Task: estimate the DD-RSH-CAM result for MgZn2Se2Te (space group Imm2, orthorhombic).
Answer: theoretical maximum bandgap in the neighbourhood of the Fermi energy 2.591 eV and theoretical E_LUMO − E_HOMO 2.591 eV

Q: What does r²SCAN give for SrRhPtSn2 (space group P4/nmm, tetragonal)?
A: The plasma frequency is 3.89 eV, the root mean square (RMS) electron velocity on the Fermi surface is 5.95 ×10⁵ m/s, the product of resistivity and mean free path is 20.2 ×10⁻¹⁶ Ω m², the min. plasma freq. is 2.95 eV, the largest intraband plasma frequency is 4.29 eV and the product of bulk resistivity and mean free path (ρ0λ) along the optimal axis is 16.2 ×10⁻¹⁶ Ω m².

Task: estimate the r2SCAN+U result for CoSi(BO3)2 (space group R-3, rhombohedral).
Answer: F_vib including zero-point energy at 50 K 112 meV per atom, F_vib including zero-point energy at 100 K 112 meV per atom, F_vib including zero-point energy at 200 K 108 meV per atom, F_vib including zero-point energy at 298 K 100 meV per atom, F_vib including zero-point energy at 600 K 47 meV per atom and F_vib including zero-point energy at 1000 K -72 meV per atom

Q: What does r²SCAN give for TiNbP (space group Pnma, orthorhombic)?
A: The L* (CIELAB colour) is 78, the a* is 0.00, the CIELAB b* is 2 and the C* value in CIELAB color space is 2.